DFT results

Ca2Ag4Al5 (Immm) by DFT-r2SCAN -> Ag–Al nearest-neighbor distance 2.66 Å, Ca–Ag nearest-neighbor distance 3.10 Å
Sr2Ge3O8 (C2/m) by DFT-r2SCAN -> Ge–O nearest-neighbor distance 1.86 Å, Sr–O nearest-neighbor distance 2.40 Å
NaTl (sodium thallide) (Cmcm) by DFT-r2SCAN -> nearest-neighbour Tl–Tl distance 3.05 Å, Na–Tl nearest-neighbor distance 3.15 Å
EuCo2Ga3 (Cmcm) by DFT-r2SCAN -> Co–Ga nearest-neighbor distance 2.41 Å, Eu–Ga nearest-neighbor distance 3.19 Å